BLYP gives Hf4NbFe5 intermetallic [#123] (nonmagnetic calculation) (remark: doubtful: it includes the strain energy of another functional's geometry) an energy difference E − E(FM start) of 23.12 meV per Fe atom.